Formula, Space group, Theory, Result
wurtzite BP, -, PET-OMAD-S (machine-learned potential), volume of the unit cell (4 atoms) 46.21 Å³; volume per atom 11.55 Å³
Zn2SiO4, Fd-3m, r2SCAN meta-GGA, unit cell volume 539.8 Å³; number of formula units Z 8; volume per atom 9.640 Å³
F5P, I4/m, r2SCAN+rVV10, unit-cell volume 134.4 Å³; number of formula units Z 2
Ba3O9Y4, R32, r2SCAN meta-GGA, volume of the unit cell (hexagonal axes) 818.9 Å³; number of atoms in the cell 48
RhZn7, Fm-3m, SG4, cell volume (Z = 4) 435.5 Å³; volume per atom 13.61 Å³
hcp Al, P63/mmc, EAM (force field), volume of the conventional unit cell 34.03 Å³; number of atoms in the cell 2
Sc2OsIn, P4/mmm, r2SCAN meta-GGA, cell volume V (Z = 1) 77.36 Å³; volume per atom 19.34 Å³
Fe2Ni9Pt, P4/mmm, DFT (PBE), volume of the unit cell 137.8 Å³; number of atoms in the cell 12; volume per atom 11.48 Å³
N4Sc2SeSi2, P-3, r2SCAN+rVV10, unit-cell volume 364.2 Å³; number of atoms in the cell 27
Ba2CrMnO6, P4/mmm, DFT (PBE), unit cell volume (10 atoms) 123.6 Å³
Bi2K2PbSn, P3m1, DFT (PBEsol), unit cell volume 230.1 Å³; number of atoms in the cell 6
LiCoNbO4, P4122, r2SCAN+U, cell volume 311.4 Å³; number of formula units Z 4